Calculated properties

hexagonal gadolinium oxide
functional: r2SCAN+SOC
remark: other calculations of this phase find no net moment
net moment: 13.95 μB per formula unit